First-principles data

Task: estimate the r2SCAN result for NiPdTe3 (Pm).
Answer: Im ε_inter at ħω = 3 eV 8.6 and Im ε_inter at ħω = 5 eV 5.1

Task: estimate the r2SCAN result for Ba2CuMoO6 (C2/m).
Answer: hull distance 44 meV per atom, cohesive energy E_c 5.43 eV/atom and D_calc 6.39 g/cm^3